DFT results

orthorhombic BaLaAuTeSe<sub>2</sub> [Cmcm], Er<sub>La</sub> defect, in the growth that favours it most by r2SCAN+rVV10 with HSE06 band edges => formation energy with the Fermi level at midgap 0.33 eV
monoclinic tristrontium aluminate (Sr<sub>3</sub>Al<sub>2</sub>O<sub>6</sub>) [P2<sub>1</sub>/c] by HSE => net magnetization 0.0 Bohr magnetons per atom
AgGaSn2 [P4/mmm] by DFT-LDA => E<sub>form</sub> 0.0 eV per atom
monoclinic Fr<sub>4</sub>K<sub>2</sub>I<sub>5</sub>Br [C2/m] by r²SCAN => mean clamped-ion dielectric constant 2.698, mean long-wavelength refractive index 1.643